Simulation summary

Calculations on ZrTeS (P3m1, trigonal) with r2SCAN+rVV10 yield an energy above hull (E_hull) of 7 meV atom⁻¹, an energy of cohesion of 5.27 eV/atom, a N(EF) of 0.04 per eV per atom, a Sommerfeld constant without mass enhancement of 0.30 mJ/(mol K²), a density of 5.15 g cm⁻³ and a formation energy per atom including spin-orbit coupling of -1.417 eV/atom.
Calculations on La3NiAl5 (P-62m, hexagonal) with DFT (r2SCAN) yield an energy above hull (E_hull) of 95 meV atom⁻¹, an energy of cohesion of 4.28 eV/atom, a N(EF) of 0.54 per eV per atom, a Sommerfeld constant without mass enhancement of 11.43 mJ/(mol K²) and a density of 4.91 g cm⁻³.
With DFT (r2SCAN), we obtain for La3ScMg2 (Cmmm, orthorhombic) an energy above hull (E_hull) of 49 meV atom⁻¹, an energy of cohesion of 3.25 eV/atom, a N(EF) of 1.24 per eV per atom, a Sommerfeld constant without mass enhancement of 17.46 mJ/(mol K²) and a density of 4.47 g cm⁻³.
With DFT (r2SCAN), we obtain for CaCuSn2 (Cmcm) an energy above hull (E_hull) of 78 meV atom⁻¹, an energy of cohesion of 3.46 eV/atom, a N(EF) of 0.32 per eV per atom, a Sommerfeld constant without mass enhancement of 3.00 mJ/(mol K²), a density of 6.12 g cm⁻³ and a formation energy per atom including spin-orbit coupling of -0.338 eV/atom.
With DFT (r2SCAN), we obtain for Sc8Ni2Zn (C2/m) an energy above hull (E_hull) of 87 meV atom⁻¹, an energy of cohesion of 4.10 eV/atom, a N(EF) of 0.84 per eV per atom, a Sommerfeld constant without mass enhancement of 21.7 mJ/(mol K²) and a density of 3.93 g cm⁻³.
With DFT (r2SCAN), we obtain for MgCu3Al9 (C2/m, monoclinic) an energy above hull (E_hull) of 84 meV atom⁻¹, an energy of cohesion of 3.59 eV/atom, a N(EF) of 0.32 per eV per atom, a Sommerfeld constant without mass enhancement of 9.9 mJ/(mol K²) and a density of 3.80 g cm⁻³.
Calculations on Sc3PdO (Cmcm, orthorhombic) with DFT (r2SCAN) yield an energy above hull (E_hull) of 44 meV atom⁻¹, an energy of cohesion of 5.47 eV/atom, a N(EF) of 0.77 per eV per atom, a Sommerfeld constant without mass enhancement of 9.05 mJ/(mol K²) and a density of 5.17 g cm⁻³.
Calculations on Ni5SiS2 (I4/mmm, tetragonal) with r2SCAN+rVV10 yield an energy above hull (E_hull) of 7 meV atom⁻¹, an energy of cohesion of 4.91 eV/atom, a N(EF) of 0.40 per eV per atom, a Sommerfeld constant without mass enhancement of 7.52 mJ/(mol K²) and a density of 6.14 g cm⁻³.
With DFT (r2SCAN), we obtain for Lu6Ni2Sn (Immm, orthorhombic) an energy above hull (E_hull) of 21 meV atom⁻¹, an energy of cohesion of 4.71 eV/atom, a N(EF) of 0.65 per eV per atom, a Sommerfeld constant without mass enhancement of 13.68 mJ/(mol K²), a density of 10.17 g cm⁻³ and a formation energy per atom including spin-orbit coupling of -0.433 eV/atom.
Calculations on V2WPd (Cmmm) with DFT (r2SCAN) yield an energy above hull (E_hull) of 66 meV atom⁻¹, an energy of cohesion of 5.47 eV/atom, a N(EF) of 0.83 per eV per atom, a Sommerfeld constant without mass enhancement of 7.80 mJ/(mol K²), a density of 11.24 g cm⁻³ and a formation energy per atom including spin-orbit coupling of -0.107 eV/atom.
With DFT (r2SCAN), we obtain for SmMg2Cu9 (P63/mmc, hexagonal) an energy above hull (E_hull) of 0.0 meV atom⁻¹, a N(EF) of 0.37 per eV per atom, a Sommerfeld constant without mass enhancement of 10.3 mJ/(mol K²) and a density of 7.42 g cm⁻³.
With DFT (r2SCAN), we obtain for Ni13Cu3 (Amm2, orthorhombic) an energy above hull (E_hull) of 39 meV atom⁻¹, an energy of cohesion of 4.47 eV/atom, a N(EF) of 1.20 per eV per atom, a Sommerfeld constant without mass enhancement of 45.4 mJ/(mol K²) and a density of 9.28 g cm⁻³.
With DFT (r2SCAN), we obtain for C36 TaCo2 (P63/mmc, hexagonal) an energy above hull (E_hull) of 43 meV atom⁻¹, an energy of cohesion of 5.90 eV/atom, a N(EF) of 1.24 per eV per atom, a Sommerfeld constant without mass enhancement of 8.73 mJ/(mol K²), a density of 12.86 g cm⁻³ and a formation energy per atom including spin-orbit coupling of -0.099 eV/atom. As measured, TaCo2 (α, MgZn2 type, P63/mmc) has a density of 12.73 g/cm³ (X-ray density, X-ray diffraction).
With DFT (r2SCAN), we obtain for Sc8GaS4 (I4/m) an energy above hull (E_hull) of 110 meV atom⁻¹, an energy of cohesion of 4.94 eV/atom, a N(EF) of 0.46 per eV per atom, a Sommerfeld constant without mass enhancement of 14.2 mJ/(mol K²) and a density of 3.55 g cm⁻³.
With DFT (r2SCAN), we obtain for ZrNi4Au (F-43m, cubic) an energy above hull (E_hull) of 0.0 meV atom⁻¹, an energy of cohesion of 5.05 eV/atom, a N(EF) of 0.46 per eV per atom, a Sommerfeld constant without mass enhancement of 6.54 mJ/(mol K²), a density of 11.15 g cm⁻³ and a formation energy per atom including spin-orbit coupling of -0.439 eV/atom.
With DFT (r2SCAN), we obtain for HoAuIn (P-62m, hexagonal) (remark: 4f levels left out) an energy above hull (E_hull) of 0.0 meV atom⁻¹, a N(EF) of 0.32 per eV per atom, a Sommerfeld constant without mass enhancement of 2.31 mJ/(mol K²), a density of 11.8 g cm⁻³ and a formation energy per atom including spin-orbit coupling of -0.878 eV/atom.